DFT results

PET-OMAD-S (machine-learned potential) gives Ag1 Ga1 Ge1 O4 (I-4) a wavenumber of the lowest-lying optical phonon at the Brillouin zone centre (negative if imaginary) of 62.09 cm^-1, a direction-averaged lattice contribution to the thermal conductivity at 300 K of 1.852 W/m·K, a lattice contribution to the thermal conductivity normal to the c axis at 300 K of 1.959 W/m·K, a c-axis lattice thermal conductivity at 300 K of 1.638 W/m·K and a κl,avg (300 K, no isotope scattering) of 1.857 W/m·K.